| crystal | space group | functional | remark | result | lab value |
|---|---|---|---|---|---|
| Y₂TiRh₄P₃ | P-4m2, no. 115 | r2SCAN | - | energy above hull (E_hull) 59 meV/atom; cohesive energy 5.69 eV/atom; total DOS at the Fermi energy 0.51 per eV per atom; unenhanced Sommerfeld coefficient γ 12.0 mJ/(mol K²); ρ 7.46 g/cm3 | - |
| MgCd2Se3 | P-3m1 | r2SCAN | - | lowest ω_opt(Γ) (< 0 if imaginary) 51.67 cm^-1; mean linear expansion coefficient α at room temperature 20.09 10⁻⁶/K; α_⊥c(300 K) 20.00 10⁻⁶/K; CTE ∥ c at room temperature 20.25 10⁻⁶/K; overall Grueneisen parameter (T = 300 K) 2.300; heat capacity at room temperature under constant pressure 151.02 J/(mol K) | - |
| Hf₄RhIn | P4/mmm, no. 123 | PBEsol+DMFT | - | Sommerfeld coefficient 10.614 mJ/(mol K²) | - |
| C14 Laves phase ZrFe₂ | - | r2SCAN | - | energy above hull (E_hull) 0.0 meV/atom; cohesive energy 5.20 eV/atom; total DOS at the Fermi energy 0.57 per eV per atom; unenhanced Sommerfeld coefficient γ 3.99 mJ/(mol K²); ρ 7.49 g/cm3 | ZrFe2 (C15 Laves, Fd-3m): density 7614 kg/m³ (polycrystal, theoretical density from lattice constant, XRD) |
| MgHfPdAu | F-43m, no. 216 | r2SCAN | - | energy above hull (E_hull) 23 meV/atom; cohesive energy 4.54 eV/atom; total DOS at the Fermi energy 0.50 per eV per atom; unenhanced Sommerfeld coefficient γ 4.72 mJ/(mol K²); ρ 11.89 g/cm3; formation energy with SOC -0.663 eV/atom | - |
| Tl₃InS₂ | C2/m, no. 12 | r2SCAN+rVV10 | - | energy above hull (E_hull) 72 meV/atom; cohesive energy 3.05 eV/atom; total DOS at the Fermi energy 0.09 per eV per atom; unenhanced Sommerfeld coefficient γ 1.26 mJ/(mol K²); ρ 7.67 g/cm3; formation energy with SOC -0.351 eV/atom | - |
| La₂Pd₆Au | P-3m1, no. 164 | r2SCAN | - | energy above hull (E_hull) 62 meV/atom; cohesive energy 4.70 eV/atom; total DOS at the Fermi energy 0.24 per eV per atom; unenhanced Sommerfeld coefficient γ 5.13 mJ/(mol K²); ρ 10.46 g/cm3; formation energy with SOC -0.713 eV/atom | - |
| NpSbTe₄ | C2/m, no. 12 | r2SCAN+rVV10 | - | energy above hull (E_hull) 202 meV/atom; cohesive energy 3.43 eV/atom; total DOS at the Fermi energy 0.41 per eV per atom; unenhanced Sommerfeld coefficient γ 5.76 mJ/(mol K²); ρ 6.89 g/cm3; formation energy with SOC -0.475 eV/atom | - |
| BaSrRhO₃ | C2/m, no. 12 | r2SCAN | - | energy above hull (E_hull) 29 meV/atom; cohesive energy 5.21 eV/atom; total DOS at the Fermi energy 0.16 per eV per atom; unenhanced Sommerfeld coefficient γ 2.22 mJ/(mol K²); ρ 6.44 g/cm3 | - |
| La₄IrPd | P2₁/m, no. 11 | r2SCAN | - | energy above hull (E_hull) 35 meV/atom; cohesive energy 5.10 eV/atom; total DOS at the Fermi energy 1.03 per eV per atom; unenhanced Sommerfeld coefficient γ 14.58 mJ/(mol K²); ρ 7.92 g/cm3; formation energy with SOC -0.598 eV/atom | - |
| Zr₁₂TiZn₃ | P4/mmm, no. 123 | r2SCAN | - | energy above hull (E_hull) 50 meV/atom; cohesive energy 4.91 eV/atom; total DOS at the Fermi energy 0.93 per eV per atom; unenhanced Sommerfeld coefficient γ 35.2 mJ/(mol K²); ρ 6.66 g/cm3 | - |
| amorphous germanium-silicon-tellurium (50 at.% Ge, 11 at.% Si and 39 at.% Te) | - | r2SCAN+rVV10 | a learned potential made the glass | vibrational entropy (300 K) 4.83 k_B per atom; zero-point energy 27.7 meV/atom | - |